Computed values

PtSi2Y3Zn3 (space group #189) | r2SCAN | maximum ρλ over the transport axes: 26.2 ×10⁻¹⁶ Ω m²
Ru6TaV3 (space group #11) | r2SCAN | density of states at the Fermi level: 0.54 per eV per atom